{"compound": "NdPdBi", "space_group": "F-43m", "method": "HSE06", "intrinsic S at 300 K [μV/K]": 178, "intrinsic S at 600 K [μV/K]": 76, "intrinsic S at 900 K [μV/K]": 41}
{"compound": "BeGeAs2", "space_group": "No. 122", "method": "HSE06 + SOC", "intrinsic S at 600 K [μV/K]": 65, "intrinsic S at 900 K [μV/K]": 63}
{"compound": "Cu2ZnSiTe3S", "space_group": "No. 8", "method": "r²SCAN + SOC", "remark": "The undoped crystal's own electrons and holes change the coefficient by 10 μV/K or more up to 10¹⁸ per cm³ at 600 K and up to 10¹⁹ at 900 K, and the second set's often at heavier doping and lower temperature too. Those values, of which some even have their sign reversed, hang on the gap, and on giving electrons and holes the same relaxation time. r2SCAN usually makes a gap too narrow. HSE06 gives these bands a gap of 1.02 eV", "intrinsic S at 300 K [μV/K]": -142, "intrinsic S at 600 K [μV/K]": -124, "intrinsic S at 900 K [μV/K]": -108}